Task: estimate the r2SCAN meta-GGA result for RhInSn in I4/mmm.
Answer: plasma frequency ωp 5.20 eV, rms Fermi velocity ⟨v_F²⟩^(1/2) 6.39 ×10⁵ m/s, electrical resistivity times electron MFP 12.7 ×10⁻¹⁶ Ω m², minimum plasma energy ħω_p 4.06 eV, largest intraband plasma frequency 5.69 eV and best-axis ρλ 10.9 ×10⁻¹⁶ Ω m²

Q: What does r2SCAN meta-GGA give for tetragonal Ca2FeAgN in P4/mmm?
A: The plasma frequency ωp is 2.91 eV, the rms Fermi velocity ⟨v_F²⟩^(1/2) is 2.76 ×10⁵ m/s, the electrical resistivity times electron MFP is 18.6 ×10⁻¹⁶ Ω m², the minimum plasma energy ħω_p is 2.52 eV, the largest intraband plasma frequency is 3.57 eV and the best-axis ρλ is 16.1 ×10⁻¹⁶ Ω m².

Task: estimate the r2SCAN meta-GGA result for hexagonal Ti2FeGa3 in P63/mmc.
Answer: plasma frequency ωp 2.14 eV, rms Fermi velocity ⟨v_F²⟩^(1/2) 2.00 ×10⁵ m/s, electrical resistivity times electron MFP 23.1 ×10⁻¹⁶ Ω m², minimum plasma energy ħω_p 1.84 eV, largest intraband plasma frequency 2.65 eV and best-axis ρλ 14.5 ×10⁻¹⁶ Ω m²

Q: What does r2SCAN meta-GGA give for monoclinic La5Zn4 in C2/m?
A: The plasma frequency ωp is 1.96 eV, the rms Fermi velocity ⟨v_F²⟩^(1/2) is 2.21 ×10⁵ m/s, the electrical resistivity times electron MFP is 31.1 ×10⁻¹⁶ Ω m², the minimum plasma energy ħω_p is 1.66 eV, the largest intraband plasma frequency is 2.21 eV and the best-axis ρλ is 25.2 ×10⁻¹⁶ Ω m².